Pb₃CuO₄ (lead copper oxide) (space group Cmcm, No. 63) by r2SCAN+rVV10 → valence band DOS mass 3.6 m₀, effective valence band density of states (300 K) 1.7e+20 cm⁻³, VB1–VB2 splitting in the spin channel of the VBM 0.00 eV